Simulation summary

* PbVO3Cl (Pnma), electrons: HSE06 + SOC Seebeck coefficient at 600 K and a carrier concentration of 1e+18 cm⁻³ -725 μV K⁻¹, Seebeck coefficient at 600 K and a carrier concentration of 1e+19 cm⁻³ -526 μV K⁻¹, Seebeck coefficient at 600 K and a carrier concentration of 1e+20 cm⁻³ -328 μV K⁻¹, Seebeck coefficient at 600 K and a carrier concentration of 1e+21 cm⁻³ -129 μV K⁻¹
* Ca2Ir2Si (C2/c), n-type conduction: HSE06 + SOC Seebeck coefficient at 600 K and a carrier concentration of 1e+18 cm⁻³ -8 μV K⁻¹, Seebeck coefficient at 600 K and a carrier concentration of 1e+19 cm⁻³ -8 μV K⁻¹, Seebeck coefficient at 600 K and a carrier concentration of 1e+20 cm⁻³ -8 μV K⁻¹, Seebeck coefficient at 600 K and a carrier concentration of 1e+21 cm⁻³ -4 μV K⁻¹
* PbC12N4H10Cl2 (P-1), free holes: HSE06 + SOC Seebeck coefficient at 600 K and a carrier concentration of 1e+18 cm⁻³ 732 μV K⁻¹, Seebeck coefficient at 600 K and a carrier concentration of 1e+19 cm⁻³ 534 μV K⁻¹, Seebeck coefficient at 600 K and a carrier concentration of 1e+20 cm⁻³ 335 μV K⁻¹, Seebeck coefficient at 600 K and a carrier concentration of 1e+21 cm⁻³ 130 μV K⁻¹
* Ca2Ti3O8 (C2/m), electrons: r2SCAN + SOC Seebeck coefficient at 600 K and a carrier concentration of 1e+18 cm⁻³ -766 μV K⁻¹, Seebeck coefficient at 600 K and a carrier concentration of 1e+19 cm⁻³ -568 μV K⁻¹, Seebeck coefficient at 600 K and a carrier concentration of 1e+20 cm⁻³ -371 μV K⁻¹, Seebeck coefficient at 600 K and a carrier concentration of 1e+21 cm⁻³ -182 μV K⁻¹
* Zr2TiNi2Pd2As4 (Pm), n-type conduction: HSE06 + SOC Seebeck coefficient at 600 K and a carrier concentration of 1e+18 cm⁻³ 2 μV K⁻¹, Seebeck coefficient at 600 K and a carrier concentration of 1e+19 cm⁻³ 1 μV K⁻¹, Seebeck coefficient at 600 K and a carrier concentration of 1e+20 cm⁻³ -8 μV K⁻¹, Seebeck coefficient at 600 K and a carrier concentration of 1e+21 cm⁻³ -59 μV K⁻¹
* LiTaO2 (P63/mmc), free holes: r2SCAN + SOC Seebeck coefficient at 600 K and a carrier concentration of 1e+18 cm⁻³ 551 μV K⁻¹, Seebeck coefficient at 600 K and a carrier concentration of 1e+19 cm⁻³ 354 μV K⁻¹, Seebeck coefficient at 600 K and a carrier concentration of 1e+20 cm⁻³ 171 μV K⁻¹, Seebeck coefficient at 600 K and a carrier concentration of 1e+21 cm⁻³ 72 μV K⁻¹
* La2Hf2O7 (Cmc21), n-type conduction: r2SCAN + SOC Seebeck coefficient at 600 K and a carrier concentration of 1e+18 cm⁻³ -668 μV K⁻¹, Seebeck coefficient at 600 K and a carrier concentration of 1e+19 cm⁻³ -470 μV K⁻¹, Seebeck coefficient at 600 K and a carrier concentration of 1e+20 cm⁻³ -272 μV K⁻¹, Seebeck coefficient at 600 K and a carrier concentration of 1e+21 cm⁻³ -79 μV K⁻¹
* RbSc(SeO3)2 (P63mc), n-type conduction: HSE06 + SOC Seebeck coefficient at 600 K and a carrier concentration of 1e+18 cm⁻³ -790 μV K⁻¹, Seebeck coefficient at 600 K and a carrier concentration of 1e+19 cm⁻³ -592 μV K⁻¹, Seebeck coefficient at 600 K and a carrier concentration of 1e+20 cm⁻³ -394 μV K⁻¹, Seebeck coefficient at 600 K and a carrier concentration of 1e+21 cm⁻³ -194 μV K⁻¹
* BiSb3Te6 (R3m), n-type conduction: HSE06 + SOC Seebeck coefficient at 600 K and a carrier concentration of 1e+18 cm⁻³ 62 μV K⁻¹, Seebeck coefficient at 600 K and a carrier concentration of 1e+19 cm⁻³ -68 μV K⁻¹, Seebeck coefficient at 600 K and a carrier concentration of 1e+20 cm⁻³ -89 μV K⁻¹
* CuAu-ordered CuInTe2 (P-4m2), electrons: HSE06 + SOC Seebeck coefficient at 600 K and a carrier concentration of 1e+18 cm⁻³ -428 μV K⁻¹, Seebeck coefficient at 600 K and a carrier concentration of 1e+19 cm⁻³ -241 μV K⁻¹, Seebeck coefficient at 600 K and a carrier concentration of 1e+20 cm⁻³ -95 μV K⁻¹
* BaBi2O6 (P-31m), free holes: r2SCAN + SOC Seebeck coefficient at 600 K and a carrier concentration of 1e+18 cm⁻³ 860 μV K⁻¹, Seebeck coefficient at 600 K and a carrier concentration of 1e+19 cm⁻³ 662 μV K⁻¹, Seebeck coefficient at 600 K and a carrier concentration of 1e+20 cm⁻³ 463 μV K⁻¹, Seebeck coefficient at 600 K and a carrier concentration of 1e+21 cm⁻³ 265 μV K⁻¹
* Nb2P4O15 (P21), n-type conduction: HSE06 + SOC (remark: The electrons are so heavy that they may hop rather than move in bands, which the calculation assumes) Seebeck coefficient at 600 K and a carrier concentration of 1e+18 cm⁻³ -707 μV K⁻¹, Seebeck coefficient at 600 K and a carrier concentration of 1e+19 cm⁻³ -509 μV K⁻¹, Seebeck coefficient at 600 K and a carrier concentration of 1e+20 cm⁻³ -310 μV K⁻¹, Seebeck coefficient at 600 K and a carrier concentration of 1e+21 cm⁻³ -106 μV K⁻¹